According to r2SCAN+rVV10, P21/m ZrS3(001) on I41/amd TiO2(101) has a work of separation of 0.28 J/m², a shortest distance across of 3.05 Å and an interface dipole of -0.39 eV.